Calculations on tetragonal MgHgSn<sub>2</sub>As<sub>4</sub> (space group I-4) with HSE06 with spin–orbit coupling yield a S (undoped, τ ∝ 1/DOS, 300 K) of -654 μV K⁻¹, a S (undoped, τ ∝ 1/DOS, 600 K) of -304 μV K⁻¹ and a S (undoped, τ ∝ 1/DOS, 900 K) of -192 μV K⁻¹.